Computed values

r²SCAN predicts that GaRuSbO<sub>6</sub> in P4<sub>2</sub>nm, No. 102 has a θ<sub>CW</sub> of -72 K.